First-principles data

* NaNiPu2S4 (#63): r²SCAN mean Bader charge (Na) 0.90 e, mean Bader charge (Ni) 0.43 e, mean Bader charge (Pu) 1.75 e, mean Bader charge (S) -1.21 e
* BeZnGe2As4 (#82), H interstitial defect (H_{i}), in the growth that favours it most: r2SCAN with HSE06 band edges formation energy with Fermi level in mid gap 2.00 eV
* Ru2TiIn (P4/mmm): r²SCAN field gradient Vzz (Ru) -2.34 ×10²¹ V/m², field gradient's asymmetry (Ru) 0.00, quadrupole coupling size (Ru) 26.0 MHz, highest NQR line (Ru) 7.80 MHz, field gradient Vzz (Ti) 1.84 ×10²¹ V/m², field gradient's asymmetry (Ti) 0.00
* V4Cr2Mn3 (#164): r²SCAN electrons per atom (filled shells, V 3d) 3.9, band centre from the Fermi level (filled shells, V 3d) -1.76 eV, electrons per atom (filled shells, Cr 3d) 5.2, band centre from the Fermi level (filled shells, Cr 3d) -1.90 eV, electrons per atom (filled shells, Mn 3d) 5.7, band centre from the Fermi level (filled shells, Mn 3d) -2.61 eV
* TaNb6Au (Pm-3): r²SCAN (remark: doubtful: the average over energy may be far from the value at the Fermi level itself, and can even change the other way) density of states within about 0.2 eV of the Fermi level 1.280 states/eV per atom
* La5YAu4Zn2 (#107): r2SCAN+SOC density of states within about 0.4 eV of the Fermi level 0.787 states/eV per atom
* Fr3Lu(PO4)2 (#164), F-for-O substitution (F_{O}), site 2d at 1/3 2/3 0.87, in the growth that favours it most: r2SCAN with HSE06 band edges formation energy with Fermi level at valence band top (charge +1) -2.53 eV, formation energy with Fermi level at valence band top (charge 0) 2.04 eV, formation energy with Fermi level at valence band top (charge -1) 5.80 eV
* NbBS (#164): r2SCAN+rVV10 interband ε2 (3 eV) 12, interband ε2 (5 eV) 13
* TeO2Cl2 (#123): PBEsol+D3(BJ) density of states within about 0.2 eV of the Fermi level 0.169 states/eV per atom
* ordered Cs0.5Rb0.5ZnSb (#164): PBEsol computed band gap 0.48 eV
* thulium pentaphosphide (#11): HSE06 undoped Seebeck coefficient (600 K) -198 μV/K, undoped Seebeck coefficient (900 K) -188 μV/K
* La3Pt2Si2N3 (#139): r²SCAN states at the Fermi level per eV per atom of its element (La 5d) 0.52, states at the Fermi level per eV per atom of its element (La 4f) 0.088, states at the Fermi level per eV per atom of its element (Pt 5d) 0.44, states at the Fermi level per eV per atom of its element (Si 3p) 0.26, states at the Fermi level per eV per atom of its element (N 2p) 0.076